First-principles data

- (010)-oriented orthorhombic EuPdTl2 surface (space group Cmcm, No. 63), terminated by Eu over 2 Tl: r²SCAN mean tensile surface stress (τ11 + τ22)/2 0.6 N/m
- monoclinic BaGdI4 (space group C2/c, No. 15): r2SCAN+rVV10 formation energy -1.8 eV atom⁻¹
- tetragonal Ba5GaSi2 (space group I4/mcm, No. 140): r²SCAN atomic volume 39 Å^3/atom
- orthorhombic Ta2Nb2AsN3 (space group Pmm2, No. 25): PBEsol frequency of the lowest Γ-point optical mode (negative values denote imaginary frequencies) 80.79 cm⁻¹
- trigonal TiNb3C2As2 (space group P3m1, No. 156): r²SCAN bulk modulus K 208 GPa
- monoclinic Y2Sc2Te3Se2S2 (space group P2/m, No. 10): AMSET without the carriers' screening of phonons (r2SCAN's bands fitted to HSE06's, with spin-orbit coupling) polar optical phonon (POP) fraction of intrinsic hole scattering at 600 K 79 %, ratio of the maximum p-type power factor along the best axis to the worst-axis power factor at the same carrier concentration (AMSET, 600 K) 1000, AMSET best-axis power factor S²σ at optimal hole doping at 600 K 11.7 μW/(cm K²), p-type conductivity at p = 10¹⁹ cm⁻³ and 600 K (AMSET) 9 S/cm, hole mobility at p = 10¹⁹ cm⁻³ and 600 K (AMSET) 5 cm2/V·s
- monoclinic RbCeAlS4 (space group P2_1/m, No. 11): r2SCAN+rVV10 electric field gradient (EFG) Vzz at rubidium nuclei 2.60 ×10²¹ V/m², asymmetry parameter of the electric field gradient at Rb 0.73, magnitude of the Rb quadrupole coupling constant 8.40 MHz, Rb NQR frequency ν_NQR (highest line) 4.56 MHz, electric field gradient (EFG) Vzz at aluminum nuclei -1.27 ×10²¹ V/m², asymmetry parameter of the electric field gradient at Al 0.69
- trigonal YCrIrO6 (space group P-31c, No. 163), 600 K: r2SCAN+U median mean free path of heat-carrying phonons 16 nm, median phonon group velocity (heat-carrying modes) 2.7 km s⁻¹, median τph (heat carriers) 5.6 ps
- 2H-SnS2 (space group P-3m1, No. 164), geometry: r2SCAN-rVV10: r2SCAN+rVV10 with independent particles and HSE06's gap, where absorption reaches 1 per μm (remark: by direct transitions alone, 0.45 eV above the indirect gap) theoretical optical energy gap 2.77 eV; vs lab value: band gap = 2.2 eV (CdI2 type, berndtite)
- a-Ta0.6Sm0.4O2.1/GaN: r²SCAN (remark: a learned potential made the glass) ρ (insulator) 7.366 g/cm³, optical dielectric constant of the insulator 3.905
- cubic Y12Pd6Bi (space group Im-3, No. 204): r²SCAN imaginary part of the interband dielectric function at 3 eV 10, imaginary part of the interband dielectric function at 5 eV 6.4
- cubic GaB3N4 (space group P-43m, No. 215): PET-OMAD-S (machine-learned potential) formation energy -0.9 eV atom⁻¹
- YAgGa2Al2 (space group P-3m1): r²SCAN bare intraband plasma frequency ħω_p 3.98 eV, lowest plasmon energy 14.09 eV, localized surface plasmon resonance quality factor −ε1/ε2 at 633 nm 0.07, solar absorptance of an opaque sample 37 %, luminous transmittance T_lum for a 10 nm thin film 16 %, spectral width of the hyperbolic regime 0.00 eV
- monoclinic Sr3Si2P4 (space group C2/c, No. 15): r2SCAN+rVV10 bulk modulus K 54 GPa
- orthorhombic Ag2V3SeS6 (space group Amm2, No. 38): HSE06 theoretical E_gap 0.9 eV
- monoclinic AgBiO2 (space group C2/m, No. 12): r²SCAN electric field gradient (EFG) Vzz at bismuth nuclei -42.8 ×10²¹ V/m², asymmetry parameter of the electric field gradient at Bi 0.41, magnitude of the Bi quadrupole coupling constant 437 MHz, Bi NQR frequency ν_NQR (highest line) 71.8 MHz
- monoclinic U3Tl2Po6 (space group C2/m, No. 12): r2SCAN+rVV10 total magnetic moment per atom 0.0 μB/atom
- cubic AlMoF6 (space group Fm-3m, No. 225): r2SCAN+U n-type DOS effective mass 1.6 mₑ, NC (300 K) 4.9e+19 cm^-3, energy offset of the next same-spin conduction band 0.28 eV, effective hole mass 3.8 mₑ, hole density-of-states effective mass 5.7 mₑ, Nv at 300 K 3.4e+20 cm^-3
- monoclinic SrVO(PO4) (space group C2/c, No. 15), 600 K: r2SCAN+U frequency below which phonons contribute 50% of κL in 100 nm grains 112 cm⁻¹, frequency below which phonons contribute 90% of κL in 100 nm grains 625 cm⁻¹
- ThNBr (space group P4/nmm): r2SCAN+rVV10 elastic tensor component C11 178 GPa, elastic tensor component C12 62.1 GPa, elastic tensor component C13 45.0 GPa, elastic tensor component C33 41.9 GPa, elastic tensor component C44 36.9 GPa, elastic tensor component C66 88.3 GPa
- SnNbTe2 (space group P-6m2): r2SCAN+rVV10 imaginary part of the interband dielectric function at 3 eV 11, imaginary part of the interband dielectric function at 5 eV 9.7
- La4SbSe2S (space group Imma), (110) surface, 15.2 Å film: LDA (remark: doubtful: it includes the strain energy of another functional's geometry) surface energy σ 0.6 J/m²
- orthorhombic In2CrSbO8 (space group Cmmm, No. 65): HSE06 electronic dielectric constant 5.59, real part of the refractive index 2.36, optical anisotropy Δn 0.434, electronic zero-frequency reflectivity R(0) 0.164, electronic dipole polarizability 20.2 Å³ per formula unit
- melt-quenched amorphous 88.3ZnO·11.7In2O3: r2SCAN+rVV10 (remark: a learned potential made the glass; this method failed its lab check; its conductivities tend to be low) Allen-Feldman thermal conductivity at 100 K 0.477 W m⁻¹ K⁻¹, Allen-Feldman thermal conductivity at 150 K 0.608 W m⁻¹ K⁻¹, Allen-Feldman thermal conductivity at 200 K 0.696 W m⁻¹ K⁻¹, Allen-Feldman thermal conductivity at 250 K 0.754 W m⁻¹ K⁻¹, Allen-Feldman thermal conductivity at 400 K 0.840 W m⁻¹ K⁻¹, Allen-Feldman thermal conductivity at 500 K 0.864 W m⁻¹ K⁻¹